formula	symmetry	theory	result
Ni2ZnAl2	P-3m1	r²SCAN	ε2^inter(0.5 eV) 40; ε2^inter(0.75 eV) 18; ε2^inter(1 eV) 17; ε2^inter(1.25 eV) 17; ε2^inter(1.5 eV) 17; ε2^inter(2 eV) 10
SrMg6Ge2	P4/mmm	r²SCAN	ε2^inter(0.5 eV) 36; ε2^inter(0.75 eV) 24; ε2^inter(1 eV) 37; ε2^inter(1.25 eV) 27; ε2^inter(1.5 eV) 27; ε2^inter(2 eV) 31
NdPtIn	P-62m	r²SCAN	ε2^inter(3 eV) 13; ε2^inter(5 eV) 8.1
LaY2InN	P4/mmm	r²SCAN	ε2^inter(3 eV) 9.2; ε2^inter(5 eV) 7.2
Ti4GaSn	C2/m	r²SCAN	ε2^inter(0.5 eV) 36; ε2^inter(0.75 eV) 30; ε2^inter(1 eV) 32; ε2^inter(1.25 eV) 31; ε2^inter(1.5 eV) 28; ε2^inter(2 eV) 23
Zn2Ga2Al3	P-1	r²SCAN	ε2^inter(3 eV) 9.8; ε2^inter(5 eV) 2.2
Mg2Au5Zn	Pbam	r²SCAN	ε2^inter(3 eV) 5.3; ε2^inter(5 eV) 3.8
La2ScZrO	P4/mmm	r²SCAN	ε2^inter(0.5 eV) 47; ε2^inter(0.75 eV) 65; ε2^inter(1 eV) 48; ε2^inter(1.25 eV) 38; ε2^inter(1.5 eV) 32; ε2^inter(2 eV) 17
Sc3PtGa3	C2/m	r²SCAN	ε2^inter(3 eV) 10; ε2^inter(5 eV) 11
Cs4RbCa3Br12	Im-3m	r2SCAN+rVV10	ε2^inter(3 eV) 0.00; ε2^inter(5 eV) 0.00
ordered Mg0.5Zn0.5Al2	Pmmm	r²SCAN	ε2^inter(3 eV) 8.0; ε2^inter(5 eV) 1.3
Zr2MnFe	P4/mmm	r²SCAN	ε2^inter(3 eV) 15; ε2^inter(5 eV) 11